Q: What does r2SCAN meta-GGA give for Y$_2$Ni$_2$GaAl intermetallic (Pm, #6)?
A: The average Bader volume per Y atom is 15.3 Å^3, the average Bader volume per Ni atom is 21.3 Å^3, the average Bader volume per Ga atom is 19.7 Å^3 and the average Bader volume per Al atom is 14.2 Å^3.

Task: estimate the r2SCAN+U result for BaSrInWO6 (C2/c).
Answer: elastic stiffness constant C$_{11}$ 249 GPa, elastic stiffness constant C$_{12}$ 108 GPa, elastic stiffness constant C$_{13}$ 100 GPa, elastic stiffness constant C$_{22}$ 267 GPa, elastic stiffness constant C$_{23}$ 121 GPa and elastic stiffness constant C$_{33}$ 253 GPa

Q: What does r2SCAN meta-GGA give for La$_3$As$_2$Te (P-3m1, #164)?
A: The phonon energy ħω below which 50% of the resistivity ρ(77 K) arises is 14 meV.

Q: What does r2SCAN meta-GGA give for $\mathrm{Vac_{S}}^{0}$ (3-fold site) in a sheet of Sb$_2$STe$_2$ (40-atom cell, from the pure elements) (remark: doubtful: the cells may differ in a second way, such as a distortion that only some of them made, so their differences needn't come from the stated change)?
A: The formation energy is 1.00 eV.

Q: What does r2SCAN meta-GGA give for V$_2$WAl intermetallic (P4/mmm, #123)?
A: The 450 nm reflectance is 57 %, the 550 nm reflectance is 55 %, the 633 nm reflectance is 55 % and the 650 nm reflectance is 55 %.

Task: estimate the r2SCAN meta-GGA result for CuTa₂B₂ (P2/c).
Answer: mean atomic volume 11.4 Å³/atom

Task: estimate the MACE-MPA-0 (machine-learned potential) result for Ni$_5$AgCu$_4$Al$_2$ intermetallic (Cm, #8).
Answer: formation enthalpy -0.18 eV per atom

Task: estimate the r2SCAN+U result for Mg6ZnMnO8 (P4/mmm).
Answer: average electron effective mass 0.35 m₀

Q: What does r2SCAN+rVV10 give for the gold vanadium telluride AuVTe$_4$ (P2$_1$/c, #14)?
A: The theoretical energy band gap is 0.00 eV.

Task: estimate the r2SCAN meta-GGA result for the cerium actinium oxide Ce$_2$Ac$_2$O$_7$ (Fd-3m, #227) (at 300 K).
Answer: third-order force as a percentage of the second-order force for classical thermal displacements 14, 100 × τ$_{4ph}$⁻¹/τ$_{total}$⁻¹ for heat-carrying modes 6 and tunnelling contribution as a percentage of thermal conductivity 11

Task: estimate the r2SCAN+U+rVV10 result for CuC$_5$H$_6$O$_4$·H$_2$O (P2$_1$/c, #14).
Answer: formation enthalpy -0.67 eV per atom

Q: What does r2SCAN meta-GGA give for Ba$_2$IrPtSn$_4$ intermetallic (Amm2, #38)?
A: The bulk modulus K is 62 GPa.

Q: What does an optimally tuned hybrid (PBE-based) give for the strontium yttrium scandium telluride SrYScTe$_4$ (P2/m, #10)?
A: The tuned short-range Fock exchange fraction α is 36.2 % and the spread of the WF selected for tuning is 3.18 Å².

Task: estimate the r2SCAN meta-GGA result for SrZnSbF (P4/nmm).
Answer: one-dimensional r.m.s. amplitude of vibration of strontium atoms at 0 K 0.045 Å, one-dimensional r.m.s. amplitude of vibration of zinc atoms at 0 K 0.052 Å, one-dimensional r.m.s. amplitude of vibration of antimony atoms at 0 K 0.041 Å and one-dimensional r.m.s. amplitude of vibration of fluorine atoms at 0 K 0.065 Å

Q: What does PBEsol+U give for the gadolinium indium oxide Gd$_3$In$_5$O$_{12}$ (Ia-3d, #230)?
A: The magnetization M is 1.05 Bohr magnetons per atom.

Task: estimate the r2SCAN+U shifted to the HSE06 gap result for Ra2UHfO6 (Fm-3m).
Answer: α at 589 nm (direct transitions only) 0.00 per μm and ideal solar conversion efficiency of a 0.5 micron thick PV cell without phonon-assisted absorption 6.3 %

Q: What does r2SCAN+rVV10 give for $\mathrm{Vac_{Ge}}^{0}$ in Ge$_5$As$_2$Te$_8$ (P-3m1, #164) (site 2d at 1/3 2/3 0.74, Ge-rich) (remark: Another defect let the crystal relax to a form that is 7 meV per atom lower, so the crystal is unstable at 0 K, and these numbers are for the undistorted form)?
A: The formation energy before geometry optimization is 0.34 eV and the change in net magnetic moment is 0.0 μB.

Task: estimate the r2SCAN meta-GGA result for the barium lanthanum vanadium oxide Ba$_3$La$_2$V$_5$O$_{15}$ (P4/mmm, #123).
Answer: bulk modulus K 173 GPa

Q: What does r2SCAN meta-GGA give for Y3Fe7Ga2 (R-3m)?
A: The formation enthalpy is -0.15 eV per atom.

Task: estimate the r2SCAN meta-GGA result for Ca$_3$La$_4$ intermetallic (I4/mmm, #139).
Answer: elastic stiffness constant C$_{11}$ 41.9 GPa, elastic stiffness constant C$_{12}$ 3.4 GPa, elastic stiffness constant C$_{13}$ 16.2 GPa, elastic stiffness constant C$_{33}$ 27.4 GPa, elastic stiffness constant C$_{44}$ 18.6 GPa and elastic stiffness constant C$_{66}$ 6.4 GPa

Task: estimate the r2SCAN+SOC result for C$_{13}$H$_{13}$BrO$_3$ (Cc, #9).
Answer: magnitude of the valence-band spin splitting 0.00 meV and SOC-induced conduction-band spin splitting 0.00 meV

Q: What does r2SCAN meta-GGA give for the yttrium platinum silicide Y$_3$PtSi$_3$ (C2/m, #12)?
A: The Drude plasma energy ħΩ_p is 2.44 eV, the r.m.s. Fermi speed is 2.98 ×10⁵ m/s, the product of resistivity and mean free path is 26.8 ×10⁻¹⁶ Ω m², the ω$_p$,min is 2.16 eV, the largest principal plasma frequency is 2.75 eV and the ρ × λ (best axis) is 20.5 ×10⁻¹⁶ Ω m².

Task: estimate the r2SCAN meta-GGA result for KLaP$_2$S$_6$ (P2$_1$/c, #14) (at 300 K).
Answer: third-order force as a percentage of the second-order force for classical thermal displacements 17, 100 × τ$_{4ph}$⁻¹/τ$_{total}$⁻¹ for heat-carrying modes 7 and tunnelling contribution as a percentage of thermal conductivity 15

Q: What does HSE06+D3 give for CaBiO$_2$Cl (Pnma, #62)?
A: The magnetization M is 0.00 Bohr magnetons per atom.